{"compound": "amorphous Ga25Ge14Se61", "method": "r²SCAN+rVV10", "remark": "a learned potential made the glass", "density [g/cm³]": 4.68}
{"compound": "Sn3Ge3SiC", "space_group": "Pm", "method": "DFT (PBEsol)", "remark": "doubtful: this method may have relaxed the cell to another structure than the given one", "density [g/cm³]": 5.451, "mean distance to the nearest neighbour [Å]": 2.290, "lattice constant a [Å]": 7.238, "lattice constant b [Å]": 3.957, "lattice constant c [Å]": 7.368, "β of the conventional cell [°]": 117.6}
{"compound": "melt-quenched amorphous As-Ge-Te-Se (28 at.% Ge, 24 at.% Te and 7 at.% Se, balance As)", "method": "r²SCAN+rVV10", "remark": "a learned potential made the glass", "density [g/cm³]": 5.137, "Young's modulus [GPa]": 30.050, "mean coordination": 2.977, "mean bond length [Å]": 2.544, "formation energy [eV/atom]": 0.067}
{"compound": "LiMnO2", "space_group": "C2/c", "expt.": "LiMnO2 (orthorhombic, Pmmn): density = 4.2 g/cm³", "method": "r²SCAN+U", "density [g/cm³]": 4.22}
{"compound": "Sr2AlIrSbO3", "space_group": "P4/nmm", "method": "DFT (r2SCAN)", "density [g/cm³]": 7.26, "energy above competing phases [meV/atom]": 105, "cohesive energy [eV/atom]": 5.46, "states at Fermi level [per eV per atom]": 0.28}
{"compound": "melt-quenched amorphous silicon boron zinc oxide (Si0.69B0.2Zn0.11O1.79)", "method": "r²SCAN+rVV10", "remark": "a learned potential made the glass", "density [g/cm³]": 2.351, "Young's modulus [GPa]": 44.547, "mean coordination of the cations": 3.752, "mean bond length [Å]": 1.615, "formation energy [eV/atom]": -2.752}
{"compound": "melt-quenched amorphous bismuth silicon niobium oxide (Bi0.69Si0.16Nb0.15O1.73)", "method": "r²SCAN+rVV10", "remark": "a learned potential made the glass", "density [g/cm³]": 7.144, "Young's modulus [GPa]": 49.384, "mean coordination of the cations": 5.239, "mean bond length [Å]": 2.174, "formation energy [eV/atom]": -1.923}
{"compound": "HfBe4C3", "space_group": "R-3m", "method": "DFT (r2SCAN)", "density [g/cm³]": 6.28, "energy above competing phases [meV/atom]": 45, "cohesive energy [eV/atom]": 5.99, "states at Fermi level [per eV per atom]": 0.05}
{"compound": "Sn4O7", "space_group": "P2_1/c", "method": "DFT (r2SCAN)", "density [g/cm³]": 6.55, "energy above competing phases [meV/atom]": 5, "cohesive energy [eV/atom]": 4.77}
{"compound": "Fe3Sn2", "space_group": "R-3m", "method": "DFT (PBEsol)", "density [g/cm³]": 8.71, "energy above competing phases [meV/atom]": 19, "states at Fermi level [per eV per atom]": 0.52}
{"compound": "Ba7Ta8O24", "space_group": "I4/mmm", "method": "DFT (r2SCAN)", "density [g/cm³]": 8.61, "energy above competing phases [meV/atom]": 25, "cohesive energy [eV/atom]": 6.93, "states at Fermi level [per eV per atom]": 0.21}
{"compound": "KVI3", "space_group": "P63/mmc", "method": "hybrid DFT (HSE06)", "remark": "not the ground state", "density [g/cm³]": 3.984, "mean distance to the nearest neighbour [Å]": 3.093, "lattice constant a [Å]": 8.065, "lattice constant c [Å]": 6.967, "mean distance from the K site to its 12 nearest neighbours [Å]": 4.129}
{"compound": "NbWC2", "space_group": "P-6m2", "method": "DFT (r2SCAN)", "density [g/cm³]": 11.38, "energy above competing phases [meV/atom]": 227, "cohesive energy [eV/atom]": 7.59, "states at Fermi level [per eV per atom]": 0.43}
{"compound": "amorphous Co38Ni32B30", "method": "DFT (r2SCAN)", "remark": "a learned potential made the glass", "density [g/cm³]": 8.05}
{"compound": "BaAg2GaTe4", "space_group": "I-42m", "method": "r²SCAN+rVV10", "density [g/cm³]": 6.24}
{"compound": "ScAlB4", "space_group": "Cmmm", "method": "DFT (r2SCAN)", "density [g/cm³]": 3.41, "energy above competing phases [meV/atom]": 5, "cohesive energy [eV/atom]": 5.93, "states at Fermi level [per eV per atom]": 0.14}
{"compound": "La3ZnO6", "space_group": "Cmc2_1", "method": "DFT (r2SCAN)", "density [g/cm³]": 6.02, "energy above competing phases [meV/atom]": 89, "cohesive energy [eV/atom]": 6.05, "states at Fermi level [per eV per atom]": 0.25}
{"compound": "MnFe7", "space_group": "Im-3m", "method": "DFT (r2SCAN)", "density [g/cm³]": 7.64}
{"compound": "Ba3H2Si2O6", "space_group": "P-3m1", "method": "r²SCAN+rVV10", "density [g/cm³]": 4.51, "energy above competing phases [meV/atom]": 125, "cohesive energy [eV/atom]": 5.51}
{"compound": "CoCuAl3", "space_group": "P3m1", "method": "DFT (r2SCAN)", "density [g/cm³]": 4.87, "energy above competing phases [meV/atom]": -11, "cohesive energy [eV/atom]": 4.26, "states at Fermi level [per eV per atom]": 0.24}
{"compound": "InGa4AlP6", "space_group": "P3m1", "method": "DFT (r2SCAN)", "density [g/cm³]": 3.962, "mean distance to the nearest neighbour [Å]": 2.380, "lattice constant a [Å]": 3.897, "lattice constant c [Å]": 19.33, "mean distance from the P site to its 4 nearest neighbours [Å]": 2.398}
{"compound": "Co2Pt4AuPd", "space_group": "P4mm", "method": "DFT (PBEsol)", "density [g/cm³]": 17.58, "mean distance to the nearest neighbour [Å]": 2.638, "lattice constant a [Å]": 2.716, "lattice constant c [Å]": 15.38, "mean distance from the Pd site to its 12 nearest neighbours [Å]": 2.759}
{"compound": "BaAg(SO4)2", "space_group": "C2/m", "method": "DFT (r2SCAN)", "density [g/cm³]": 3.84, "energy above competing phases [meV/atom]": 25, "cohesive energy [eV/atom]": 4.47}
{"compound": "KV4O8(PO4)·4H2O", "space_group": "P2/c", "method": "r²SCAN+U", "density [g/cm³]": 2.68, "energy above competing phases [meV/atom]": 60}
{"compound": "MgCd2O3", "space_group": "Cc", "method": "DFT (r2SCAN)", "density [g/cm³]": 5.629, "mean distance to the nearest neighbour [Å]": 2.043, "lattice constant a [Å]": 5.968, "lattice constant b [Å]": 10.46, "lattice constant c [Å]": 5.924, "β of the conventional cell [°]": 108.5}
{"compound": "Mo2CrHg3B6P12", "space_group": "P-62m", "method": "hybrid DFT (HSE06)", "density [g/cm³]": 6.11, "energy above competing phases [meV/atom]": 137}
{"compound": "Sr2MgSbO6", "space_group": "Fm-3m", "method": "DFT (r2SCAN)", "density [g/cm³]": 5.43, "energy above competing phases [meV/atom]": 38, "cohesive energy [eV/atom]": 4.97, "states at Fermi level [per eV per atom]": 0.40}
{"compound": "K2V3O8", "space_group": "P-1", "method": "r²SCAN+U", "density [g/cm³]": 2.90, "energy above competing phases [meV/atom]": 53}
{"compound": "MgBe10C4N2", "space_group": "P-4m2", "method": "DFT (r2SCAN)", "density [g/cm³]": 2.55, "energy above competing phases [meV/atom]": 26, "cohesive energy [eV/atom]": 5.22}
{"compound": "amorphous Si87Zr13 oxynitride with 57% N", "method": "r²SCAN+rVV10", "remark": "a learned potential made the glass", "density [g/cm³]": 3.24}
{"compound": "amorphous Ti80Bi20 oxide", "method": "r²SCAN+rVV10", "remark": "a learned potential made the glass", "density [g/cm³]": 5.17}
{"compound": "SnS3", "space_group": "P-3", "method": "r²SCAN+rVV10", "density [g/cm³]": 3.78, "energy above competing phases [meV/atom]": 28, "cohesive energy [eV/atom]": 3.54}